DFT results

H3AsO3 in R3c / BSE on r2SCAN / linear dichroism in O K-edge XAS 2.972 Mb / redshift of the first oxygen K-edge peak from the conduction band onset by the Bethe-Salpeter equation 3.2 eV